Simulation summary

When cubic Fe₂IrSi (F4̄3m) is calculated with DFT (r2SCAN), the G-modulus is 71 GPa.

When ZnSiF6 (R-3) is calculated with r2SCAN+rVV10, the G-modulus is 42 GPa and the elastic modulus (E) is 97 GPa.

When NbRhCu4 (F-43m) is calculated with DFT (r2SCAN), the G-modulus is 85.5 GPa, the elastic modulus (E) is 225 GPa, the Poisson's ratio is 0.32, the crystallographic density D_x is 9.84 g/cm³, the bulk modulus under hydrostatic loading is 206 GPa and the universal elastic anisotropy index is 0.09.

When trigonal SrMgPt₂Si₂ (P3̄m1) is calculated with DFT (r2SCAN), the G-modulus is 44.8 GPa, the elastic modulus (E) is 117 GPa, the Poisson's ratio is 0.30, the crystallographic density D_x is 8.04 g/cm³, the bulk modulus under hydrostatic loading is 95.9 GPa and the universal elastic anisotropy index is 0.51.

When monoclinic BaSr₂WO₆ (P2₁/c) is calculated with DFT (r2SCAN), the G-modulus is 44.9 GPa, the elastic modulus (E) is 117 GPa, the Poisson's ratio is 0.31, the crystallographic density D_x is 6.27 g/cm³, the bulk modulus under hydrostatic loading is 99.2 GPa and the universal elastic anisotropy index is 0.33.

When tetragonal Ba₄YCuW₂O₁₂ (P4/mmm) is calculated with DFT (r2SCAN), the G-modulus is 62.0 GPa, the elastic modulus (E) is 161 GPa, the Poisson's ratio is 0.29, the crystallographic density D_x is 7.25 g/cm³, the bulk modulus under hydrostatic loading is 130 GPa and the universal elastic anisotropy index is 0.01.

When PtIn (C2/m) is calculated with DFT (r2SCAN), the G-modulus is 49 GPa and the elastic modulus (E) is 131 GPa.

When Y2MnScS6 (P21/c) is calculated with DFT (r2SCAN), the G-modulus is 36.9 GPa, the elastic modulus (E) is 96.0 GPa, the Poisson's ratio is 0.30, the crystallographic density D_x is 3.84 g/cm³, the bulk modulus under hydrostatic loading is 79.1 GPa and the universal elastic anisotropy index is 0.57.

We ran DFT (r2SCAN) on tetragonal V₇Ir (I4/mmm) and found that its G-modulus is 71.4 GPa, its elastic modulus (E) is 194 GPa, its Poisson's ratio is 0.36, its crystallographic density D_x is 8.63 g/cm³, its bulk modulus under hydrostatic loading is 225 GPa and its universal elastic anisotropy index is 0.54.

When tetragonal Ti₂RuPdSb₂ (I4̄2d) is calculated with DFT (r2SCAN), the G-modulus is 56.5 GPa, the elastic modulus (E) is 150 GPa, the Poisson's ratio is 0.33, the crystallographic density D_x is 7.84 g/cm³, the bulk modulus under hydrostatic loading is 145 GPa and the universal elastic anisotropy index is 0.06.

When tetragonal SrZn₂Si₂ (I4/mmm) is calculated with DFT (r2SCAN), the G-modulus is 48.0 GPa, the elastic modulus (E) is 118 GPa, the Poisson's ratio is 0.23, the crystallographic density D_x is 4.80 g/cm³, the bulk modulus under hydrostatic loading is 71.8 GPa and the universal elastic anisotropy index is 0.05.

We ran DFT (r2SCAN) on tetragonal VAlGe (P4/nmm) and found that its G-modulus is 64.2 GPa, its elastic modulus (E) is 166 GPa, its Poisson's ratio is 0.29, its crystallographic density D_x is 5.43 g/cm³, its bulk modulus under hydrostatic loading is 130 GPa and its universal elastic anisotropy index is 1.4.

We ran DFT (r2SCAN) on Mg4Rh7As6 (Im-3m) and found that its G-modulus is 70 GPa and its elastic modulus (E) is 182 GPa.

We ran DFT (r2SCAN) on tetragonal Mg₂ZnO₃ (P4/mmm) and found that its G-modulus is 113 GPa and its elastic modulus (E) is 279 GPa.

We ran DFT (r2SCAN) on tetragonal Y₂TaNbGe₂ (P4̄m2) and found that its G-modulus is 59.9 GPa, its elastic modulus (E) is 152 GPa, its Poisson's ratio is 0.27, its crystallographic density D_x is 7.81 g/cm³, its bulk modulus under hydrostatic loading is 109 GPa and its universal elastic anisotropy index is 1.9.

When Ca8N4Se (F-43m) is calculated with DFT (r2SCAN), the G-modulus is 12.7 GPa, the elastic modulus (E) is 35.2 GPa, the Poisson's ratio is 0.39, the crystallographic density D_x is 2.53 g/cm³, the bulk modulus under hydrostatic loading is 52.9 GPa and the universal elastic anisotropy index is 3.4.

When tetragonal YCu₄Zn₈ (I4/mmm) is calculated with DFT (r2SCAN), the G-modulus is 40.7 GPa, the elastic modulus (E) is 109 GPa, the Poisson's ratio is 0.34, the crystallographic density D_x is 7.78 g/cm³, the bulk modulus under hydrostatic loading is 111 GPa and the universal elastic anisotropy index is 0.74.

When tetragonal PrCo₂Ge₂ (I4/mmm) is calculated with DFT (r2SCAN), the G-modulus is 70.6 GPa, the elastic modulus (E) is 175 GPa, the Poisson's ratio is 0.24, the crystallographic density D_x is 7.94 g/cm³, the bulk modulus under hydrostatic loading is 111 GPa and the universal elastic anisotropy index is 0.26.

We ran DFT (r2SCAN) on orthorhombic perovskite SmGaO₃ and found that its G-modulus is 91 GPa and its elastic modulus (E) is 236 GPa.

When antiperovskite Ti₃TlC is calculated with DFT (r2SCAN), the G-modulus is 81.7 GPa, the elastic modulus (E) is 209 GPa, the Poisson's ratio is 0.28, the crystallographic density D_x is 7.83 g/cm³, the bulk modulus under hydrostatic loading is 155 GPa and the universal elastic anisotropy index is 0.10.

We ran DFT (r2SCAN) on La6RuIr2Au (R3) and found that its G-modulus is 16.6 GPa, its elastic modulus (E) is 44.3 GPa, its Poisson's ratio is 0.33, its crystallographic density D_x is 8.15 g/cm³, its bulk modulus under hydrostatic loading is 43.9 GPa and its universal elastic anisotropy index is 0.39.

When monoclinic Ba₂(O₂)F₂ (C2/m) is calculated with DFT (r2SCAN), the G-modulus is 30.0 GPa, the elastic modulus (E) is 78.4 GPa, the Poisson's ratio is 0.31, the crystallographic density D_x is 5.29 g/cm³, the bulk modulus under hydrostatic loading is 67.3 GPa and the universal elastic anisotropy index is 0.12.

When rhombohedral magnesium titanium phosphate (MgTi₄(PO₄)₆) (R3̄) is calculated with DFT (r2SCAN), the G-modulus is 61.0 GPa, the elastic modulus (E) is 155 GPa, the Poisson's ratio is 0.27, the crystallographic density D_x is 2.99 g/cm³, the bulk modulus under hydrostatic loading is 107 GPa and the universal elastic anisotropy index is 0.35.

We ran DFT (r2SCAN) on monoclinic YSc₂Zr (C2/m) and found that its G-modulus is 28.6 GPa, its elastic modulus (E) is 72.7 GPa, its Poisson's ratio is 0.27, its crystallographic density D_x is 4.21 g/cm³, its bulk modulus under hydrostatic loading is 52.3 GPa and its universal elastic anisotropy index is 0.46.

When cubic CsCrN₂ (Fd3̄m) is calculated with DFT (r2SCAN), the G-modulus is 52 GPa and the elastic modulus (E) is 135 GPa.

When BiRhTeO6 (P-31c) is calculated with DFT (r2SCAN), the G-modulus is 66 GPa and the elastic modulus (E) is 174 GPa.

We ran r2SCAN+D4 on ZnAl2 (P-3m1) and found that its G-modulus is 32 GPa and its elastic modulus (E) is 86 GPa.

When rhombohedral platinum sesquisulfide (Pt₂S₃) (R3̄m) is calculated with r2SCAN+rVV10, the G-modulus is 39 GPa and the elastic modulus (E) is 95 GPa.

When rhombohedral Rb₆OCl₄ (R3̄c) is calculated with r2SCAN+rVV10, the G-modulus is 10.0 GPa, the elastic modulus (E) is 25.1 GPa, the Poisson's ratio is 0.25, the crystallographic density D_x is 3.16 g/cm³, the bulk modulus under hydrostatic loading is 16.8 GPa and the universal elastic anisotropy index is 0.20.

We ran r2SCAN+rVV10 on Ho5CoSb2 (Pnma) and found that its G-modulus is 39.4 GPa, its elastic modulus (E) is 98.9 GPa, its Poisson's ratio is 0.26, its crystallographic density D_x is 9.24 g/cm³, its bulk modulus under hydrostatic loading is 67.0 GPa and its universal elastic anisotropy index is 0.58.

We ran DFT (r2SCAN) on tetragonal Zr₂TaSe (P4/nmm) and found that its G-modulus is 41 GPa and its elastic modulus (E) is 100 GPa.

When triclinic KC₂O₂N₅ (P1̄) is calculated with DFT (r2SCAN), the G-modulus is 8 GPa and the elastic modulus (E) is 21 GPa.